Calculated properties

| Formula | Space group | Functional | Remark | Highest zone-center phonon [cm-1] |
|---|---|---|---|---|
| MgTi3Fe8 | R3m, rhombohedral | MACE-MPA-0 (machine-learned potential) | without LO-TO splitting | 323 |
| Pb2FeSbO6 | Fm-3m | PET-OMat-S (machine-learned potential) | not the ground state; without LO-TO splitting | 734 |